Computed values

## monoclinic Li$_3$UV$_2$S$_6$ (space group C2/m, #12)
r2SCAN meta-GGA results
U magnetic moment: 1.76 μ_B
V magnetic moment: 2.20 μ_B